We ran DFT (r2SCAN) on LaNaSeTe (R3̄m, #166) and found that its unit cell volume (hexagonal axes, 24 atoms) is 774.3 Å³.

We ran r²SCAN+rVV10 on BiOCl (P4/ncc) and found that its unit cell volume (60 atoms) is 1247 Å³.

When HfLa₂MgO₆ (R3̄, #148) is calculated with DFT (PBEsol), the unit cell volume (hexagonal axes) is 384.6 Å³ and the number of atoms in the cell is 30.

We ran AM05 on bcc Na and found that its unit cell volume (2 atoms) is 72.69 Å³ and its volume per atom is 36.35 Å³.

We ran TM on GeSn₂Zr₆ (P6̄2m, #189) and found that its unit cell volume (Z = 1) is 195.6 Å³ and its volume per atom is 21.73 Å³.

We ran DFT (r2SCAN) on Ge₂HfO₈Ti (I4̄, #82) and found that its unit cell volume is 237.5 Å³ and its number of atoms in the cell is 24.

When Au₂GeHgTe₄ (I4̄2m, #121) is calculated with DFT (PBEsol), the unit cell volume is 495.7 Å³, the number of formula units Z is 2 and the volume per atom is 30.98 Å³.

When Co₂Fe₅Mn (Pmmm, #47) is calculated with DFT (r2SCAN), the unit cell volume (8 atoms) is 93.78 Å³.

We ran DFT (PBEsol) on Pb₂SSe (P4/mmm, #123) and found that its unit cell volume is 108.4 Å³, its number of formula units Z is 1 and its volume per atom is 27.10 Å³.

When Ga₂InZr (I4̄m2, #119) is calculated with MACE-MPA-0 (machine-learned potential), the unit cell volume (Z = 2) is 154.0 Å³.

When O₃Sn₅Zr (P31m, #157) is calculated with DFT (r2SCAN), the unit cell volume (9 atoms) is 205.7 Å³ and the volume per atom is 22.86 Å³.

When Au₅In (P6̄2m, #189) is calculated with DFT-LDA, the unit cell volume (Z = 1) is 103.0 Å³ and the volume per atom is 17.16 Å³.

When La5Sb3 (P63/mcm) is calculated with SevenNet-0 (machine-learned potential), the unit cell volume (Z = 2) is 528.8 Å³ and the volume per atom is 33.05 Å³.

We ran DFT (r2SCAN) on LiP₃ (P1, #1) and found that its unit cell volume is 500.9 Å³ and its number of formula units Z is 6.

We ran MS1 on zinc-blende MnO and found that its unit cell volume (8 atoms) is 109.0 Å³.

We ran DFT-LDA on GaP2 (Pa-3) and found that its unit cell volume (12 atoms) is 204.5 Å³.

We ran DFT (r2SCAN) on Ca₂K₃O₆Pu (C2/m, #12) and found that its unit cell volume (Z = 2) is 383.5 Å³ and its volume per atom is 15.98 Å³.

When Al₂AsBNP (Cm, #8) is calculated with DFT (PBEsol), the unit cell volume is 174.1 Å³ and the number of formula units Z is 2.

We ran DFT (r2SCAN) on CoNi₂Ta (I4/mmm, #139) and found that its unit cell volume is 95.44 Å³ and its number of formula units Z is 2.

We ran MACE-MPA-0+D3(BJ) (machine-learned potential) on In₄SSe₃ (P3m1, #156) and found that its unit cell volume is 235.3 Å³ and its number of formula units Z is 1.

We ran MACE-MPA-0 (machine-learned potential) on chalcopyrite CuGaSe₂ and found that its unit cell volume is 363.2 Å³ and its number of atoms in the cell is 16.

We ran DFT (PBEsol) on cubic Na3Sb (Fm-3m) and found that its unit cell volume (16 atoms) is 412.2 Å³ and its volume per atom is 25.76 Å³.

We ran r²SCAN+rVV10 on SSeTi₄ (P4mm, #99) and found that its unit cell volume is 105.7 Å³ and its number of atoms in the cell is 6.

We ran DFT (r2SCAN) on AuPd₂Sr₄ (Cm, #8) and found that its unit cell volume (Z = 4) is 892.6 Å³ and its volume per atom is 31.88 Å³.